When Cd₅SeS₄ [#36] is calculated with DFT-r2SCAN, the unit-cell volume is 1040 Å³ and the number of formula units Z is 4.
When AgAlHBr₃ [#1] is calculated with DFT-HSE06, the unit-cell volume (Z = 1) is 194.3 Å³.